Computed values

When tetragonal FeRhAu2 (P4mm, No. 99) is calculated with DFT-r2SCAN, the total DOS at the Fermi energy calculated with SOC is 0.46 per eV per atom.

We ran DFT-HSE06 on antisite vanadium on the bismuth sublattice in orthorhombic BiVO4 and found that its double donor level (+2/+1) above E_v is 1.08 eV, its double donor level (+2/+1) below E_c is 2.65 eV, its donor level (+1/0) above E_v is 2.06 eV, its donor ionization energy (+1/0) is 1.67 eV, its acceptor ionization energy (0/-1) is 2.94 eV and its acceptor level (0/-1) below E_c is 0.79 eV.

We ran DFT-r2SCAN on a (001)-oriented surface of tetragonal CuAuSn (I4/mmm, No. 139) (Sn termination above Au) and found that its surface energy is 0.76 J/m^2.

We ran r2SCAN+U on rhombohedral Bi2MnSnO6 (R3, No. 146) and found that its ⟨μ_spin(Mn)⟩ including induced moments is 5 Bohr magnetons.

We ran DFT-r2SCAN on the (110) surface of Sc3Ru4Sn (Im-3m) and found that its surface energy is 2.03 J/m^2.

When a terbium-site vacancy (VTb) in trigonal Tb2SiCl2 (P-3m1, No. 164) is calculated with DFT-HSE06 (remark: 4f levels left out), the triple donor level (+3/+2) above E_v is 0.03 eV and the triple donor level (+3/+2) below E_c is 0.16 eV.

We ran N12 on tetragonal LiIn3P2Te2 (P-4m2, No. 115) and found that its lowest optical phonon frequency at Γ (imaginary shown as negative) is 35.82 cm^-1.

We ran DFT-r2SCAN on monoclinic Ba2LaAg5S6 (C2/m, No. 12) and found that its hull distance is 0.0 meV per atom, its cohesive energy of the solid is 4.13 eV atom⁻¹ and its density is 5.66 g cm⁻³.

We ran DFT-r2SCAN on tetragonal HgBeSe2 (I-42d, No. 122) and found that its average second-order on-site IFC of Hg atoms is 71 N/m, its average second-order on-site IFC of Be atoms is 105 N/m and its average second-order on-site IFC of Se atoms is 134 N/m.

When monoclinic Mg7In3 (C2/m, No. 12) is calculated with DFT-r2SCAN, the L* value is 94, the colour parameter a* is 0.00, the colour coordinate b* is 1 and the colour coordinate C* (CIELAB) is 1.

We ran r2SCAN+rVV10 on tetragonal CsMg4AsP2 (P4/mmm, No. 123) and found that its average Cs Bader charge is 0.78 e, its average Mg Bader charge is 1.60 e, its average As Bader charge is -2.54 e and its average P Bader charge is -2.31 e.

We ran DFT-r2SCAN on orthorhombic CrAlGe (F222, No. 22) and found that its Al–Ge nearest-neighbor distance is 2.58 angstrom, its Cr–Al nearest-neighbor distance is 2.58 angstrom and its Cr–Ge nearest-neighbor distance is 2.58 angstrom.

When tetragonal CuFeI4 (I-4, No. 82) is calculated with r2SCAN+U+rVV10, the EFG V_zz (Cu) is -0.90 ×10²¹ V/m², the copper electric field gradient (EFG) asymmetry parameter is 0.00, the abs(C_Q) for Cu is 4.79 MHz, the highest NQR transition frequency for Cu is 2.40 MHz, the EFG V_zz (Fe) is 1.86 ×10²¹ V/m² and the iron electric field gradient (EFG) asymmetry parameter is 0.00.

We ran r2SCAN+rVV10 and r2SCAN on monoclinic Sr2CaMgSe4 (P2/m, No. 10) and found that its valence-band Fröhlich constant is 1.94, its binding energy of the hole polaron is 59 meV, its polaronic hole mass is 0.82 m_e and its ⟨ħω_LO⟩ is 29 meV.

When CsPd12Ag3S2 (P-3) is calculated with DFT-r2SCAN, the E_form is -0.18 eV atom⁻¹.

When monoclinic IrS2 (C2/m, No. 12) is calculated with DFT-r2SCAN, the single-crystal elastic constant C44 is 72.4 GPa, the single-crystal elastic constant C55 is 89.3 GPa, the single-crystal elastic constant C66 is 76.4 GPa, the single-crystal elastic constant C15 is 13.7 GPa, the single-crystal elastic constant C25 is -2.3 GPa and the single-crystal elastic constant C35 is 31.5 GPa.